| Compound | Functional | Remark | Valence offset (film less substrate) [eV] | Conduction offset (film less substrate) [eV] |
|---|---|---|---|---|
| R-3m BaTiF6(11-20) on F-43m ZnTe(110) | r²SCAN+rVV10 with HSE06 band edges | - | -5.38 | -0.775 |
| SiO₂(100) [P4₁2₁2]/cubic SrZrO₃(110) heterojunction | r²SCAN+rVV10 with HSE06 band edges | - | -1.48 | 1.23 |
| tetragonal Ba₂SnO₄(001)/PbFCl-type CaHBr(001) heterojunction | r²SCAN+rVV10 with HSE06 band edges | - | 2.18 | 1.45 |
| rock-salt KF(100)/monoclinic AlGa₃N₄(010) [wurtzite (11-20)] heterojunction | r²SCAN+rVV10 with HSE06 band edges | - | -4.46 | 0.20 |
| half-Heusler LiZnP(110)/cubic BeSe(110) heterojunction | r²SCAN+rVV10 with HSE06 band edges | - | 0.879 | -0.605 |
| mullite-type Bi₂Al₄O₉(010)/cubic ScPdSb(110) heterojunction | r²SCAN+rVV10 with HSE06 band edges | - | -2.54 | 0.92 |
| Pm-3m SrTiO3(100) on R-3m Ba2NF(10-14) | r²SCAN+rVV10 with HSE06 band edges | - | -1.89 | -0.389 |
| orthorhombic LaOS(110)/trigonal La₂O₃(011̄1) heterojunction | r²SCAN+rVV10 with HSE06 band edges | - | 2.03 | -0.727 |
| zinc-blende BeTe(110)/tetragonal AlInP₂(112) [zincblende (110)] heterojunction | r²SCAN+rVV10 | not checked against measurements | 0.45 | 0.68 |
| tetragonal MgF₂(100)/cubic PbS(100) heterojunction, coincidence cell 2 | r²SCAN+rVV10 with HSE06 band edges | - | -6.83 | 2.36 |
| rhombohedral CuAlO₂(011̄2)/cubic GaAs(110) heterojunction | r²SCAN+rVV10 with HSE06 band edges | - | -0.952 | 1.24 |
| I-42d CuAlS2(103) on I-42d CuBSe2(103) | r²SCAN+rVV10 with HSE06 band edges | not checked against measurements | -0.90 | -0.11 |
| I41/a CaWO4(101) on P63mc ZnO(10-10) | r²SCAN+rVV10 with HSE06 band edges | - | -1.23 | 1.83 |
| hexagonal ZnO(101̄0)/β-TeO₃(011̄2) heterojunction | r²SCAN+rVV10 with HSE06 band edges | - | 1.78 | 1.15 |
| hexagonal Ba₄Ta₂O₉(101̄2)/tetragonal ScPO₄(100) heterojunction | r²SCAN+rVV10 with HSE06 band edges | - | 2.42 | 1.31 |
| orthorhombic Cs₂P₃(100)/cubic GeTe(110) heterojunction | r²SCAN+rVV10 with HSE06 band edges | - | -0.18 | 0.93 |
| Pnma SnSe(100) on F-43m ZnTe(110) | r²SCAN+rVV10 with HSE06 band edges | - | 0.55 | -0.51 |
| hexagonal CdSe(101̄0)/tetragonal HgCdTe₂(100) [zincblende (110)] heterojunction | r²SCAN+rVV10 with HSE06 band edges | - | -0.648 | 0.377 |
| hexagonal WS₂(0001)/orthorhombic BaPdS₂(110) heterojunction | r²SCAN+rVV10 with HSE06 band edges | - | -0.72 | -0.42 |
| X₁-La₂SiO₅(101̄)/orthorhombic Ag₃AsS₄(010) heterojunction | r²SCAN+rVV10 with HSE06 band edges | - | -1.26 | 3.39 |
| Fd-3m La2Zr2O7(110) on I4/mmm CsAuCl3(112) | r²SCAN+rVV10 with HSE06 band edges | - | -0.338 | 4.37 |
| cubic Cu₃VS₄(110)/orthorhombic MgSiN₂(010) heterojunction | r²SCAN+rVV10 with HSE06 band edges | - | 1.70 | -1.89 |
| cubic PrN(100)/monoclinic BiVO₄(010) heterojunction | r²SCAN+rVV10 with HSE06 band edges | 4f levels left out | 2.94 | 0.215 |
| I-4 Cu2ZnGeTe4(100) on R-3m CuAlO2(01-12) | r²SCAN+rVV10 with HSE06 band edges | - | 1.06 | -2.04 |